DFT results

DFT-r2SCAN run on CrIr₂Al₈ [Immm, orthorhombic] finished: magnetic moment per atom = 0.00 Bohr magnetons per atom
MACE-MPA-0 (machine-learned potential) run on Pb₃SnCd₂Te₆ [P-3m1, trigonal], P-3m1-ordered, unlike-pair fraction 17% finished: B_0 = 41 GPa
DFT-r2SCAN run on Sr₂CuO₂Se [P4/mmm, tetragonal] finished: K/G = 1.80, longitudinal sound velocity = 5.06 km s⁻¹, shear-wave speed c_s = 2.86 km s⁻¹, average sound velocity = 3.18 km s⁻¹, Θ_D = 363 K, κ_L,min = 0.88 W/m-K
r2SCAN+rVV10 run on C15H12CuIN2O [P-1] finished: enthalpy of formation = -0.06 eV/atom
DFT-r2SCAN run on Sc₆IrAg₅ [Immm, orthorhombic] finished: spectral reflectance R(λ) at 450 nm = 33 %, spectral reflectance R(λ) at 550 nm = 39 %, spectral reflectance R(λ) at 633 nm = 48 %, spectral reflectance R(λ) at 650 nm = 50 %
r2SCAN+rVV10 run on C₁₄H₁₃N₅O₅S [P-1, triclinic] finished: effective mass of electrons at an angle of 5° to the crystallographic b axis = 19 m_0, electron eff. mass (16° off the (100) normal) = 44 m_0
r2SCAN+rVV10 run on C12H14AgN3O3S [Pc] finished: hull distance = 204 meV atom⁻¹, cohesive energy (E_coh) = 4.76 eV/atom, theoretical density = 2.02 g/cm³
DFT-PBEsol run on HgCd6SeTe6 [R3m] finished: lowest q = 0 optical phonon frequency ν_opt (minus sign if imaginary) = 15.22 cm⁻¹, mean phonon thermal conductivity κ_ph at a temperature of 300 K = 2.237 W/m-K, in-plane (⊥ c) lattice thermal conductivity at 300 K = 2.362 W/m-K, κ_ph ∥ c at 300 K = 1.988 W/m-K, average κ_L at 300 K (isotopically pure) = 2.259 W/m-K